Computed values

According to DFT-HSE06, the tantalum–vacancy pair moving on the hafnium sublattice in polar orthorhombic HfO<sub>2</sub> (space group Pca2<sub>1</sub>) (3- charge state) has an E<sub>m</sub> along [0 0 1] of 2.79 eV and a highest transition-state energy among solute hops of 2.46 eV.

According to DFT-r2SCAN, Fe<sub>i</sub> migration in rutile O<sub>2</sub>Ti (space group P4<sub>2</sub>/mnm) (3+ charge state, unpaired electrons: 3) (remark: The test that the top is a first-order saddle didn't settle; If the spin changes on the way, to 5 unpaired electrons, the barrier in r2SCAN could be as low as 0.20 eV; In HSE06 the form with 5 unpaired electrons is 0.30 eV lower, and its own barrier is 0.24 eV) has an E<sub>m</sub> along [0 0 1] of 0.79 eV and an upper limit of the migration energy for three-dimensional diffusion of 1.86 eV.

According to r2SCAN on a learned potential's paths, calcium diffusion via vacancies in olivine-type Ca<sub>2</sub>GeO<sub>4</sub> (ion charge: 2, path: the easiest) has a barrier height for migration of 1.04 eV.

According to CCSD(T) embedded in RPA+, P<sub>i</sub> migration in rock-salt MgO (3+ charge state) (remark: this method missed its lab check) has a migration energy barrier for 3D percolation of 1.94 eV.